Sc<sub>4</sub>PN<sub>3</sub> in Pm-3m, #221 | RPA@r2SCAN (remark: doubtful: the cell and its end members may not have kept one structure) | energy of mixing from ScN and ScP in the Fm-3m structure: 385.9 meV/atom